Computed values

Within r2SCAN+rVV10, In<sub>3</sub>Se [R-3m] is found to have a G of 20 GPa and an elastic modulus (E) of 51 GPa. Within r²SCAN, CaNa<sub>4</sub>Si<sub>2</sub>Se<sub>6</sub> [C2] is found to have a G of 18.5 GPa, an elastic modulus (E) of 45.4 GPa, a transverse contraction ratio of 0.23, a crystal density of 3.41 g/cm^3, a bulk modulus B of 27.6 GPa and a universal anisotropic index of 0.17. Within r2SCAN+rVV10, BiBa [P6<sub>3</sub>/mmc] is found to have a G of 16.0 GPa, an elastic modulus (E) of 40.8 GPa, a transverse contraction ratio of 0.28, a crystal density of 6.45 g/cm^3, a bulk modulus B of 30.3 GPa and a universal anisotropic index of 0.58. Within r²SCAN, TiCo5 [Cmmm] is found to have a G of 81 GPa and an elastic modulus (E) of 214 GPa. Within r²SCAN, Ti<sub>3</sub>Zn<sub>2</sub>O<sub>8</sub> [C2/m] is found to have a G of 52.4 GPa, an elastic modulus (E) of 141 GPa, a transverse contraction ratio of 0.35, a crystal density of 4.63 g/cm^3, a bulk modulus B of 150 GPa and a universal anisotropic index of 3.4. Experimentally, ZnTi1.5O4 (alloy, spinel, Fd-3m) has a density of 4.52 g/cm³ (X-ray density). Within r²SCAN, Li2BaMg(PO4)2 [P-3] is found to have a G of 60.2 GPa, an elastic modulus (E) of 149 GPa, a transverse contraction ratio of 0.24, a crystal density of 3.90 g/cm^3, a bulk modulus B of 93.5 GPa and a universal anisotropic index of 0.15. Within r2SCAN+rVV10, Sr<sub>2</sub>TeBr<sub>2</sub> [P-3m1] is found to have a G of 12 GPa and an elastic modulus (E) of 31 GPa. Within r²SCAN, Dy-211 (BaDy2CuO5) is found to have a G of 72.9 GPa, an elastic modulus (E) of 186 GPa, a transverse contraction ratio of 0.27, a crystal density of 8.21 g/cm^3, a bulk modulus B of 135 GPa and a universal anisotropic index of 0.33. Pd<sub>6</sub>SiAs<sub>2</sub> [P-62m] was studied in r²SCAN, where its G equals 36.5 GPa, its elastic modulus (E) equals 102 GPa, its transverse contraction ratio equals 0.40, its crystal density equals 10 g/cm^3, its bulk modulus B equals 162 GPa and its universal anisotropic index equals 0.59. Within r²SCAN, Rb3Sc(OH)6 [R-3c] is found to have a G of 12.2 GPa, an elastic modulus (E) of 31.8 GPa, a transverse contraction ratio of 0.30, a crystal density of 3.14 g/cm^3, a bulk modulus B of 25.8 GPa and a universal anisotropic index of 0.66. Mo<sub>2</sub>Nb<sub>6</sub>Hf [C2/m] was studied in r²SCAN, where its G equals 39 GPa and its elastic modulus (E) equals 109 GPa. Pt<sub>3</sub>Ca<sub>2</sub>Sb [R-3m] was studied in r²SCAN, where its G equals 53.1 GPa, its elastic modulus (E) equals 139 GPa, its transverse contraction ratio equals 0.31, its crystal density equals 11 g/cm^3, its bulk modulus B equals 123 GPa and its universal anisotropic index equals 0.37. Mo<sub>4</sub>Cs<sub>5</sub>AsO<sub>16</sub> [P-1] was studied in r²SCAN, where its G equals 7 GPa and its elastic modulus (E) equals 19 GPa. NbTiYNaO<sub>6</sub> [P2<sub>1</sub>] was studied in r2SCAN+rVV10, where its G equals 84 GPa and its elastic modulus (E) equals 217 GPa. Within r²SCAN, InMgYLa [F-43m] is found to have a G of 28.4 GPa, an elastic modulus (E) of 71.5 GPa, a transverse contraction ratio of 0.26, a crystal density of 5.28 g/cm^3, a bulk modulus B of 49.1 GPa and a universal anisotropic index of 2.8. RuTi<sub>3</sub>Te<sub>6</sub> [R-3] was studied in r²SCAN, where its G equals 42.4 GPa, its elastic modulus (E) equals 101 GPa, its transverse contraction ratio equals 0.20, its crystal density equals 6.86 g/cm^3, its bulk modulus B equals 55.3 GPa and its universal anisotropic index equals 0.54. Ti5InBi2 [I4/mcm] was studied in r²SCAN, where its G equals 55.7 GPa, its elastic modulus (E) equals 143 GPa, its transverse contraction ratio equals 0.29, its crystal density equals 8.23 g/cm^3, its bulk modulus B equals 110 GPa and its universal anisotropic index equals 0.29. Within r2SCAN+rVV10, Th<sub>3</sub>O<sub>4</sub>Te<sub>2</sub> [I4/mmm] is found to have a G of 46 GPa and an elastic modulus (E) of 108 GPa. Pb<sub>3</sub>Sb<sub>8</sub> [R-3m] was studied in r2SCAN+rVV10, where its G equals 25 GPa and its elastic modulus (E) equals 62 GPa. Mn<sub>3</sub>Rb<sub>4</sub>Cl<sub>10</sub> [I4/mmm] was studied in r2SCAN+U+rVV10, where its G equals 14.2 GPa, its elastic modulus (E) equals 36.9 GPa, its transverse contraction ratio equals 0.30, its crystal density equals 3.13 g/cm^3, its bulk modulus B equals 30.9 GPa and its universal anisotropic index equals 0.67. Within r2SCAN+rVV10, Cu<sub>2</sub>Cs<sub>3</sub>Br<sub>5</sub> [Pnma] is found to have a G of 7.3 GPa, an elastic modulus (E) of 19.0 GPa, a transverse contraction ratio of 0.30, a crystal density of 4.44 g/cm^3, a bulk modulus B of 15.7 GPa and a universal anisotropic index of 0.44. Ga<sub>2</sub>CrSb<sub>2</sub> [Ibam] was studied in r²SCAN, where its G equals 57.2 GPa, its elastic modulus (E) equals 137 GPa, its transverse contraction ratio equals 0.20, its crystal density equals 6.96 g/cm^3, its bulk modulus B equals 76.5 GPa and its universal anisotropic index equals 0.25. Within r²SCAN, RhRu<sub>3</sub> [R-3m] is found to have a G of 201 GPa and an elastic modulus (E) of 499 GPa. GaRh<sub>5</sub>Mg<sub>2</sub>B<sub>2</sub> [P4/mbm] was studied in r²SCAN, where its G equals 99.8 GPa, its elastic modulus (E) equals 257 GPa, its transverse contraction ratio equals 0.29, its crystal density equals 8.58 g/cm^3, its bulk modulus B equals 199 GPa and its universal anisotropic index equals 0.12. ZnCr2VO6 [P1] was studied in r2SCAN+U, where its G equals 94.1 GPa, its elastic modulus (E) equals 246 GPa, its transverse contraction ratio equals 0.31, its crystal density equals 5.30 g/cm^3, its bulk modulus B equals 208 GPa and its universal anisotropic index equals 0.08. Within r²SCAN, SnTa<sub>2</sub>ZrC<sub>2</sub> [P-6m2] is found to have a G of 97 GPa and an elastic modulus (E) of 239 GPa. Within r²SCAN, cupromolybdite (Mo<sub>2</sub>Cu<sub>3</sub>O<sub>9</sub>) is found to have a G of 29.7 GPa, an elastic modulus (E) of 75.9 GPa, a transverse contraction ratio of 0.28, a crystal density of 4.51 g/cm^3, a bulk modulus B of 47.6 GPa and a universal anisotropic index of 1.3. Ni<sub>9</sub>V<sub>2</sub>Sb [P4/mmm] was studied in r²SCAN, where its G equals 85.9 GPa, its elastic modulus (E) equals 227 GPa, its transverse contraction ratio equals 0.32, its crystal density equals 9.05 g/cm^3, its bulk modulus B equals 210 GPa and its universal anisotropic index equals 0.34. Within r2SCAN+U, VDy<sub>2</sub>O<sub>5</sub> [P2<sub>1</sub>/c] is found to have a G of 49.8 GPa, an elastic modulus (E) of 131 GPa, a transverse contraction ratio of 0.32, a crystal density of 7.05 g/cm^3, a bulk modulus B of 107 GPa and a universal anisotropic index of 2.2. Within r²SCAN, Al<sub>3</sub>SnB<sub>4</sub>O<sub>12</sub> [R32] is found to have a G of 103 GPa, an elastic modulus (E) of 263 GPa, a transverse contraction ratio of 0.28, a crystal density of 4.02 g/cm^3, a bulk modulus B of 190 GPa and a universal anisotropic index of 0.62. Within r²SCAN, Zn<sub>2</sub>CuSc<sub>3</sub>N [P4/nmm] is found to have a G of 61 GPa and an elastic modulus (E) of 155 GPa. Within r2SCAN+rVV10, Ti<sub>3</sub>Ge [Pm-3m] is found to have a G of 59 GPa and an elastic modulus (E) of 155 GPa.